Simulation summary

With M06-SX, we obtain for NiAs-type AlAs (P63/mmc) a conventional cell volume of 70.55 Å³ and a number of formula units Z of 2. Calculations on LaScAl2O6 (P4/mmm) with RPBE yield a conventional cell volume of 106.2 Å³ and a number of formula units Z of 1. Calculations on TaSn2 (P6422) with OFR2 yield a conventional cell volume (Z = 3) of 182.2 Å³. Calculations on tetragonal NaPdSn (I-42m) with r2SCAN yield a conventional cell volume (Z = 8) of 574.3 Å³. Calculations on ZnNi2O4 spinel with PBE yield a conventional cell volume (Z = 8) of 567.9 Å³ and a volume per atom of 10.14 Å³. Calculations on cubic ZrSe2 (Fm-3m) with PBE+D3(BJ) yield a conventional cell volume of 277.8 Å³, a number of formula units Z of 4 and a volume per atom of 23.15 Å³. With r2SCAN+rVV10, we obtain for orthorhombic Ba3Au (Cmcm) a conventional cell volume (Z = 4) of 741.9 Å³ and a volume per atom of 46.37 Å³. Calculations on tetragonal NaCuBi2O2Se2 (P-4m2) with HSE06 yield a conventional cell volume (Z = 1) of 147.8 Å³.